Simulation summary

monoclinic C8H5ClN2O2 [P21/c] by r²SCAN+rVV10 shifted to the HSE06 gap -> long-wavelength refractive index 1.89, high-frequency dielectric constant ε∞ 3.58, n at 589 nm 1.99, birefringence in the long-wavelength limit 0.509, double refraction for 589 nm light 0.612, constringence 10
Y2O3 [P21/m] by r²SCAN shifted to the HSE06 gap -> long-wavelength refractive index 1.96, high-frequency dielectric constant ε∞ 3.84, n at 589 nm 1.99, birefringence in the long-wavelength limit 0.052, double refraction for 589 nm light 0.056, constringence 43 [expt.: Y2O3 (Ia-3): electronic permittivity = 3.72 (square of refractive index); Y2O3 (bixbyite, Ia-3): refractive index = 1.91 (at 589 nm)]
monoclinic KGaH3BP2O10 [C2/c] by r²SCAN shifted to the HSE06 gap -> long-wavelength refractive index 1.59, high-frequency dielectric constant ε∞ 2.54, n at 589 nm 1.60, birefringence in the long-wavelength limit 0.042, double refraction for 589 nm light 0.043, constringence 89
monoclinic LaCoF7 [P21/c] by r²SCAN+U shifted to the HSE06 gap -> long-wavelength refractive index 1.68, high-frequency dielectric constant ε∞ 2.81, n at 589 nm 1.72, birefringence in the long-wavelength limit 0.028, double refraction for 589 nm light 0.032, constringence 22
tetragonal Cu2FeInTe4 [I-4] by r²SCAN+rVV10 shifted to the HSE06 gap -> long-wavelength refractive index 4.00, high-frequency dielectric constant ε∞ 16.0, n at 589 nm 2.19, birefringence in the long-wavelength limit 0.137, double refraction for 589 nm light 0.088, energy at which direct absorption first reaches 1 per micrometre 0.89 eV
trigonal KCaBiBr6 [P-31c] by r²SCAN shifted to the HSE06 gap with spin–orbit coupling -> long-wavelength refractive index 1.95, high-frequency dielectric constant ε∞ 3.82, n at 589 nm 2.06, birefringence in the long-wavelength limit 0.024, double refraction for 589 nm light 0.031, constringence 10
monoclinic CsYScI6 [C2] by r²SCAN+rVV10 shifted to the HSE06 gap -> long-wavelength refractive index 1.97, high-frequency dielectric constant ε∞ 3.88, n at 589 nm 2.00, birefringence in the long-wavelength limit 0.189, double refraction for 589 nm light 0.353, energy at which direct absorption first reaches 1 per micrometre 1.93 eV
hexagonal CaZnOSe [P63mc] by r²SCAN shifted to the HSE06 gap -> long-wavelength refractive index 2.19, high-frequency dielectric constant ε∞ 4.81, n at 589 nm 2.28, birefringence in the long-wavelength limit 0.120, double refraction for 589 nm light 0.148, constringence 18
monoclinic BaTiSiO5 [C2/c] by r²SCAN shifted to the HSE06 gap -> long-wavelength refractive index 1.99, high-frequency dielectric constant ε∞ 3.95, n at 589 nm 2.05, birefringence in the long-wavelength limit 0.194, double refraction for 589 nm light 0.223, constringence 22
SrPuO3 [Imma] by r²SCAN shifted to the HSE06 gap -> long-wavelength refractive index 2.02, high-frequency dielectric constant ε∞ 4.08, n at 589 nm 2.08, birefringence in the long-wavelength limit 0.130, double refraction for 589 nm light 0.181, constringence 22
tetragonal AgAuF4 [I4/mcm] by r²SCAN shifted to the HSE06 gap -> long-wavelength refractive index 1.92, high-frequency dielectric constant ε∞ 3.68, n at 589 nm 2.07, birefringence in the long-wavelength limit 0.199, double refraction for 589 nm light 0.268, constringence 5.7
monoclinic C6H22N2O6P2 [P21/c] by r²SCAN+rVV10 shifted to the HSE06 gap -> long-wavelength refractive index 1.57, high-frequency dielectric constant ε∞ 2.45, n at 589 nm 1.58, birefringence in the long-wavelength limit 0.023, double refraction for 589 nm light 0.023, constringence 75
Li3Ni4O8 [C2/m] by r²SCAN+U shifted to the HSE06 gap -> long-wavelength refractive index 2.48, high-frequency dielectric constant ε∞ 6.16, n at 589 nm 2.83, birefringence in the long-wavelength limit 0.471, double refraction for 589 nm light 0.526, energy at which direct absorption first reaches 1 per micrometre 2.26 eV
tetragonal Cs4InCl5 [I4] by r²SCAN+rVV10 shifted to the HSE06 gap -> long-wavelength refractive index 1.71, high-frequency dielectric constant ε∞ 2.94, n at 589 nm 1.76, birefringence in the long-wavelength limit 0.007, double refraction for 589 nm light 0.010, constringence 23
RaCa4Te5 [C2/m] by r²SCAN shifted to the HSE06 gap with spin–orbit coupling -> long-wavelength refractive index 2.41, high-frequency dielectric constant ε∞ 5.82, n at 589 nm 2.61, birefringence in the long-wavelength limit 0.010, double refraction for 589 nm light 0.019, energy at which direct absorption first reaches 1 per micrometre 2.81 eV
monoclinic C12H14CdCl4N2 [P21/c] by r²SCAN+rVV10 shifted to the HSE06 gap -> long-wavelength refractive index 1.80, high-frequency dielectric constant ε∞ 3.26, n at 589 nm 1.86, birefringence in the long-wavelength limit 0.221, double refraction for 589 nm light 0.273, constringence 20
C15H11NO2 [P21] by r²SCAN+rVV10 shifted to the HSE06 gap -> long-wavelength refractive index 1.83, high-frequency dielectric constant ε∞ 3.35, n at 589 nm 1.91, birefringence in the long-wavelength limit 0.132, double refraction for 589 nm light 0.156, constringence 11
monoclinic Sr2V3O8 [C2/m] by r²SCAN+U shifted to the HSE06 gap -> long-wavelength refractive index 2.09, high-frequency dielectric constant ε∞ 4.39, n at 589 nm 2.18, birefringence in the long-wavelength limit 0.333, double refraction for 589 nm light 0.405, constringence 13
monoclinic PdAu2F8 [C2/m] by r²SCAN+rVV10 shifted to the HSE06 gap -> long-wavelength refractive index 3.14, high-frequency dielectric constant ε∞ 9.83, birefringence in the long-wavelength limit 2.401, double refraction for 589 nm light 1.249, energy at which direct absorption first reaches 1 per micrometre 1.56 eV, calculated E_onset − Eg 0.13 eV
rhombohedral Sr2GeI6 [R-3m] by r²SCAN+rVV10 shifted to the HSE06 gap -> long-wavelength refractive index 2.16, high-frequency dielectric constant ε∞ 4.68, n at 589 nm 2.30, birefringence in the long-wavelength limit 0.100, double refraction for 589 nm light 0.139, energy at which direct absorption first reaches 1 per micrometre 3.07 eV
tetragonal LiCu2SbS4 [I-42m] by r²SCAN shifted to the HSE06 gap -> long-wavelength refractive index 2.89, high-frequency dielectric constant ε∞ 8.36, n at 589 nm 3.15, birefringence in the long-wavelength limit 0.232, double refraction for 589 nm light 0.797, energy at which direct absorption first reaches 1 per micrometre 1.27 eV
monoclinic Ca6P2NBr3 [C2/m] by r²SCAN+rVV10 shifted to the HSE06 gap -> long-wavelength refractive index 2.25, high-frequency dielectric constant ε∞ 5.04, n at 589 nm 2.41, birefringence in the long-wavelength limit 0.034, double refraction for 589 nm light 0.077, energy at which direct absorption first reaches 1 per micrometre 2.87 eV
orthorhombic Na2InO2F [Pmmn] by r²SCAN shifted to the HSE06 gap -> long-wavelength refractive index 1.72, high-frequency dielectric constant ε∞ 2.96, n at 589 nm 1.75, birefringence in the long-wavelength limit 0.051, double refraction for 589 nm light 0.056, constringence 29
orthorhombic LuAlO3 [Cmcm] by r²SCAN shifted to the HSE06 gap -> long-wavelength refractive index 1.82, high-frequency dielectric constant ε∞ 3.29, n at 589 nm 1.84, birefringence in the long-wavelength limit 0.012, double refraction for 589 nm light 0.012, constringence 55 [expt.: LuAlO3 (Pnma): refractive index = 1.94 (298 K, Ce-activated)]